Simulation summary

Crystal; Symmetry; Method; Remark; Net magnetic moment [μB/formula unit]
ZrTi₃Ni₁₂; R3̄m; r2SCAN; -; 0.00
Hf₃VS₈; R3̄m; TASK; another spin order may be lower; 1.00
MoCr2Ge; P42/mmc; r2SCAN; -; 0.00
Sr₃Sn₂O₇; Cmcm; r²SCAN+rVV10; -; 0.00
Th(SO₄)(SeO₄); I4̄m2; r2SCAN; -; 0.00
InAs₂Se₆; C2/c; r2SCAN; -; 0.00
Rb₃AlV₂O₈; P3̄m1; r²SCAN+rVV10; -; 0.00
CoTl3; P42/mnm; PBE; another spin order may be lower; 0.96
Ta2Mo4C5; P2/m; r2SCAN; -; 0.00
FeTi2Si2; P4/mbm; LDA; other calculations of this phase find no net moment; 1.63
Ir₃Co₄; R3̄m; PBEsol; other calculations of this phase find no net moment; 6.74
cubic antiperovskite K₃OBr; -; r2SCAN; -; 0.00